Computed values

Calculations on tetragonal MnCoFe₂ (space group P4/mmm, #123) with PET-OMat-S (machine-learned potential) yield a cell volume (4 atoms) of 45.18 Å³.

Calculations on rhombohedral ZnMgTe₂ (space group R3m, #160) with DFT (PBEsol) yield a volume of the conventional unit cell (hexagonal axes) of 366.7 Å³ and a number of atoms in the cell of 12.

With r2SCAN meta-GGA, we obtain for orthorhombic SnCa₂O₄ (space group Pbam, #55) a conventional cell volume (Z = 2) of 182.3 Å³.

Calculations on orthorhombic AlMgYSiO₆ (space group Ibca, #73) with r2SCAN meta-GGA yield a unit cell volume of 1680 Å³, a number of atoms in the cell of 160 and a volume per atom of 10.50 Å³.

With DFT (PBE), we obtain for monoclinic MoTi₃Si₄ (space group Pm, #6) a unit cell volume of 117.8 Å³ and a number of atoms in the cell of 8.

With SevenNet-l3i5 (machine-learned potential), we obtain for TiAg4 (space group Immm) a unit-cell volume of 177.1 Å³, a number of atoms in the cell of 10 and a volume per atom of 17.71 Å³.

Calculations on LiBaLaBr6 (space group P-31c) with r2SCAN+rVV10 yield a unit cell volume (Z = 2) of 634.5 Å³.

With HSEsol, we obtain for monoclinic Nb₃KO₈ (space group P2₁/c, #14) a conventional cell volume (Z = 4) of 616.8 Å³ and a volume per atom of 12.85 Å³.

Calculations on MgHg4SSe4 (space group R3m) with DFT (PBEsol) yield a cell volume (hexagonal axes) of 827.2 Å³ and a number of formula units Z of 3.

Calculations on tetragonal GaHf₂Sb₃ (space group P4̄m2, #115) with r2SCAN meta-GGA yield a conventional cell volume (6 atoms) of 132.7 Å³ and a volume per atom of 22.11 Å³.

With r2SCAN meta-GGA, we obtain for rhombohedral AuNi₃As₈ (space group R3̄, #148) a volume of the unit cell (hexagonal axes, Z = 3) of 605.2 Å³.

With r2SCAN+D3(BJ), we obtain for NbW3Se5Te3 (space group P3m1) a volume of the unit cell (Z = 1) of 271.7 Å³.